DFT results

- Ba2Ca(BO3)2 [C2/m], Ba on Ca's site: r²SCAN with HSE06 band edges (0/-1) charge transition level above the VBM 5.42 eV
- beta-AgBiSe2, vacancy on the selenium sublattice (VSe): r²SCAN with HSE06 band edges (remark: further charges may be stable) (+2/0) charge transition level above the VBM 0.30 eV, (+2/0) charge transition level below the CBM 0.42 eV
- monoclinic HfO2 [P2_1/c], gold interstitial (Au_i): r²SCAN with HSE06 band edges (remark: further charges may be stable) (+1/-1) charge transition level above the VBM 3.66 eV, (+1/-1) charge transition level below the CBM 2.03 eV
- Cd4TeSe3 [R3m], In on Cd's site, site 3a at 0 0 0: HSE06 (+1/0) charge transition level above the VBM 0.90 eV, (+1/0) charge transition level below the CBM 0.01 eV
- tetragonal AgInGeTe4 [I-4], fluorine on the tellurium site (FTe): r²SCAN+rVV10 with HSE06 band edges (+1/-1) charge transition level above the VBM 0.55 eV, (+1/-1) charge transition level below the CBM 0.80 eV
- tetragonal Ag2MgSiTe4 [I-42m], antisite silver on the magnesium sublattice (AgMg): r²SCAN+rVV10 with HSE06 band edges (0/-1) charge transition level above the VBM 0.14 eV, (0/-1) charge transition level below the CBM 1.28 eV
- ordered K1.5Na0.5ThO3 [C2/c], Ho incorporated on the Na sublattice: DD-RSH-CAM (remark: further charges may be stable; 4f levels left out) (+2/+1) charge transition level above the VBM 6.28 eV, (+2/+1) charge transition level below the CBM 0.78 eV
- Sr2ZnMoO6 [I4/m], Zn on Sr's site: r²SCAN with HSE06 band edges (+3/+2) charge transition level above the VBM 0.96 eV, (+3/+2) charge transition level below the CBM 2.69 eV, (+2/0) charge transition level above the VBM 1.13 eV, (+2/0) charge transition level below the CBM 2.51 eV
- cubic Na6CdCl8 [Fm-3m], antisite sodium on the cadmium sublattice (NaCd): r²SCAN with HSE06 band edges (remark: further charges may be stable) (0/-1) charge transition level above the VBM 1.80 eV, (0/-1) charge transition level below the CBM 3.80 eV
- wurtzite AlN [P63mc], Ca on Al's site next to a vacancy of N: HSE06 (remark: at or just beyond a band edge in HSE06) (-2/-3) charge transition level above the VBM 5.94 eV, (-2/-3) charge transition level below the CBM -0.34 eV
- orthorhombic BaSi6ON8 [Imm2], vacancy on the oxygen sublattice (VO): r²SCAN with HSE06 band edges (remark: further charges may be stable) (0/-1) charge transition level above the VBM 4.68 eV, (0/-1) charge transition level below the CBM 0.94 eV, (-1/-2) charge transition level above the VBM 4.92 eV, (-1/-2) charge transition level below the CBM 0.71 eV
- cubic HgCd3Te4 [P-43m], lithium on the mercury site (LiHg): HSE06 (0/-1) charge transition level above the VBM 0.04 eV, (0/-1) charge transition level below the CBM 1.08 eV
- monoclinic Se2S [C2], vacancy on the selenium sublattice (VSe): r²SCAN+rVV10 with HSE06 band edges (remark: From another starting structure this defect rearranged the whole cell, so a lower form exists, its energies are upper limits, and its levels may be wrong) (+1/0) charge transition level above the VBM 0.25 eV, (+1/0) charge transition level below the CBM 1.80 eV, (0/-1) charge transition level above the VBM 0.78 eV, (0/-1) charge transition level below the CBM 1.27 eV, (-1/-2) charge transition level above the VBM 1.39 eV, (-1/-2) charge transition level below the CBM 0.66 eV
- Sr2VN3 [C2/c], Ni on V's site: r²SCAN with HSE06 band edges (remark: further charges may be stable) (+2/+1) charge transition level above the VBM 0.63 eV, (+2/+1) charge transition level below the CBM 1.90 eV, (+1/-1) charge transition level above the VBM 1.50 eV, (+1/-1) charge transition level below the CBM 1.04 eV, (-1/-2) charge transition level above the VBM 1.56 eV, (-1/-2) charge transition level below the CBM 0.97 eV
- triclinic C12H12CdCl2N2O2 [P-1], vacancy on the carbon sublattice (VC), site 2i at 0.41 0.83 0.52: r²SCAN+rVV10 with HSE06 band edges (+1/0) charge transition level above the VBM 0.28 eV, (+1/0) charge transition level below the CBM 3.37 eV
- orthorhombic CuP2Se [Pbca], hydrogen interstitial (H_i): r²SCAN+rVV10 with HSE06 band edges (+1/-1) charge transition level above the VBM 0.71 eV, (+1/-1) charge transition level below the CBM 0.75 eV
- HfZrO4 [Pc], lanthanum–magnesium complex (LaZr–MgHf), an ordered alloy: HSE06 (remark: the host may rearrange around La_Zr–Mg_Hf(+1); the host may rearrange around La_Zr–Mg_Hf(0)) (+1/0) charge transition level above the VBM 0.67 eV, (+1/0) charge transition level below the CBM 4.92 eV
- orthorhombic BaSiO3, vacancy on the silicon sublattice (VSi): r²SCAN with HSE06 band edges (+2/+1) charge transition level above the VBM 0.96 eV, (+2/+1) charge transition level below the CBM 5.42 eV, (+1/0) charge transition level above the VBM 1.74 eV, (+1/0) charge transition level below the CBM 4.63 eV, (0/-1) charge transition level above the VBM 2.31 eV, (0/-1) charge transition level below the CBM 4.07 eV
- tetragonal Sn2O(SO4) [P-42_1c], native oxygen interstitial (O_i): HSE06 (0/-2) charge transition level above the VBM 2.38 eV, (0/-2) charge transition level below the CBM 2.22 eV
- monoclinic CuSi2P3 [Cc], carbon on the phosphorus site (CP), site 4a at 0.12 0.25 0.88: HSE06 (0/-1) charge transition level above the VBM 0.05 eV, (0/-1) charge transition level below the CBM 0.93 eV
- melt-quenched amorphous lanthanum-oxygen (40 at.% La and 60 at.% O), magnesium interstitial (Mg_i), mean over sites: r2SCAN (remark: the same calculation in HSE06 failed its lab check; a learned potential made the glass) (+2/+1) charge transition level above the VBM 3.25 eV, (+1/0) charge transition level above the VBM 3.53 eV, (+2/0) charge transition level above the VBM 3.39 eV
- amorphous ZnSnO3, O vacancy, mean over sites: r2SCAN (remark: the same calculation in HSE06 failed its lab check; a learned potential made the glass) (+2/+1) charge transition level above the VBM 1.54 eV, (+1/0) charge transition level above the VBM 1.13 eV, (+2/0) charge transition level above the VBM 1.50 eV
- trigonal GeAs4Te7 [P-3m1], vacancy on the arsenic sublattice (VAs), site 2d at 1/3 2/3 0.16: HSE06 (remark: further charges may be stable) (+1/-3) charge transition level above the VBM 0.09 eV, (+1/-3) charge transition level below the CBM 0.42 eV
- hexagonal GeO2, vacancy on the germanium sublattice (VGe): PBE0 (remark: v_Ge can rearrange into a lower defect) (0/-2) charge transition level above the VBM 3.92 eV
- AuAlTe2 [Ibam], interstitial Al: HSE06 (remark: further charges may be stable) (+3/+2) charge transition level above the VBM 0.08 eV, (+3/+2) charge transition level below the CBM 1.32 eV, (+2/+1) charge transition level above the VBM 0.43 eV, (+2/+1) charge transition level below the CBM 0.98 eV, (+1/0) charge transition level above the VBM 1.37 eV, (+1/0) charge transition level below the CBM 0.04 eV
- monoclinic CuGaTeSe [Cc], silicon on the gallium site (SiGa): HSE06 (remark: further charges may be stable) (+1/-1) charge transition level above the VBM 1.25 eV, (+1/-1) charge transition level below the CBM 0.11 eV
- orthorhombic CsAsSe2 [Pbca], native selenium interstitial (Se_i): HSE06 (remark: further charges may be stable) (0/-2) charge transition level above the VBM 1.53 eV, (0/-2) charge transition level below the CBM 0.47 eV
- ZrO2 [P42/nmc], S on O's site: DD-RSH-CAM (remark: further charges may be stable) (+2/0) charge transition level above the VBM 3.19 eV, (+2/0) charge transition level below the CBM 3.46 eV
- tetragonal Hf3GeO8 [I-42m], antisite hafnium on the germanium sublattice (HfGe): HSE06 (+2/0) charge transition level above the VBM 0.68 eV, (+2/0) charge transition level below the CBM 5.71 eV
- anatase (TiO2), nitrogen–yttrium complex (NO–YTi): r2SCAN (+1/-2) charge transition level above the VBM 1.64 eV
- antimonselite (Sb2Se3), nitrogen on the selenium site (NSe), site 4c at 0.37 0.25 0.55: HSE06 (+3/+2) charge transition level above the VBM 0.14 eV, (+3/+2) charge transition level below the CBM 1.30 eV, (+2/-1) charge transition level above the VBM 0.34 eV, (+2/-1) charge transition level below the CBM 1.10 eV
- GeAs2O4 [P21/c], interstitial O: r²SCAN with HSE06 band edges (remark: further charges may be stable) (0/-2) charge transition level above the VBM 1.93 eV, (0/-2) charge transition level below the CBM 2.05 eV